{"compound": "MoAg2", "space_group": "Cmcm, #63", "method": "PET-OMat-S (machine-learned potential)", "cell volume (12 atoms) [Å³]": 203.8, "volume per atom [Å³]": 16.98}
{"compound": "BeCd2", "space_group": "Amm2, #38", "method": "PBE", "cell volume (Z = 4) [Å³]": 232.2}
{"compound": "Ti3Ta3Al2C4", "space_group": "P3m1", "method": "PET-MAD-S 1.6 (machine-learned potential)", "cell volume (Z = 1) [Å³]": 154.7}
{"compound": "La4Ni2Zn2BC", "space_group": "I4/mmm, #139", "method": "PBEsol", "cell volume [Å³]": 419.5, "number of atoms in the cell": 20}
{"compound": "Hf2TiCr3C2", "space_group": "P3m1, #156", "method": "PET-OMat-S (machine-learned potential)", "cell volume [Å³]": 107.5, "number of atoms in the cell": 8}
{"compound": "YTa2Ni2", "space_group": "I4/mmm, #139", "method": "r2SCAN", "cell volume [Å³]": 179.3, "number of atoms in the cell": 10}
{"compound": "Sc4ZnGa3", "space_group": "R-3m, #166", "method": "r2SCAN", "cell volume (hexagonal axes, Z = 3) [Å³]": 445.2}
{"compound": "NbSn2TeS3Se2", "space_group": "Cm, #8", "method": "r²SCAN+D3(BJ)", "cell volume [Å³]": 451.3, "number of atoms in the cell": 18}
{"compound": "FePdNi2", "space_group": "R3m, #160", "method": "EAM (force field)", "cell volume (hexagonal axes) [Å³]": 147.0, "number of atoms in the cell": 12}
{"compound": "V2FePt5", "space_group": "Cmmm, #65", "method": "PBEsol", "remark": "doubtful", "cell volume [Å³]": 223.9, "number of formula units Z": 2, "volume per atom [Å³]": 13.99}
{"compound": "Li2WO4·H2O", "space_group": "P2_1, #4", "method": "PBEsol", "cell volume [Å³]": 245.4, "number of atoms in the cell": 20}
{"compound": "CuAuSn", "space_group": "I4mm, #107", "method": "HSE06", "cell volume [Å³]": 108.6, "number of atoms in the cell": 6}
{"compound": "NaCaLaCl6", "space_group": "P3", "method": "r2SCAN", "cell volume [Å³]": 213.7, "number of atoms in the cell": 9}
{"compound": "Rb2AgAlAs2", "space_group": "Ibam, #72", "method": "r²SCAN+rVV10", "cell volume [Å³]": 637.0, "number of formula units Z": 4}
{"compound": "Ca4O2(CO4)", "space_group": "P-3", "method": "r2SCAN", "cell volume (Z = 2) [Å³]": 290.8, "volume per atom [Å³]": 13.22}
{"compound": "Mg2CdZnS4", "space_group": "R3m, #160", "method": "SG4", "cell volume (hexagonal axes, 24 atoms) [Å³]": 418.8}